Calculated properties

At the r2SCAN+U level, CrSrP<sub>2</sub>O<sub>7</sub> in P2<sub>1</sub>/c shows a vibrational free energy F<sub>vib</sub> at T = 50 K of 89 meV/atom, a vibrational free energy F<sub>vib</sub> at T = 100 K of 87 meV/atom, a vibrational free energy F<sub>vib</sub> at T = 200 K of 79 meV/atom, a vibrational free energy F<sub>vib</sub> at T = 298 K of 64 meV/atom, a vibrational free energy F<sub>vib</sub> at T = 600 K of -14 meV/atom and a vibrational free energy F<sub>vib</sub> at T = 1000 K of -168 meV/atom.
According to r2SCAN meta-GGA, PtPdS<sub>2</sub> in Pmmm has a vibrational free energy F<sub>vib</sub> at T = 50 K of 45 meV/atom, a vibrational free energy F<sub>vib</sub> at T = 100 K of 41 meV/atom, a vibrational free energy F<sub>vib</sub> at T = 200 K of 26 meV/atom, a vibrational free energy F<sub>vib</sub> at T = 298 K of 2 meV/atom, a vibrational free energy F<sub>vib</sub> at T = 600 K of -113 meV/atom and a vibrational free energy F<sub>vib</sub> at T = 1000 K of -323 meV/atom.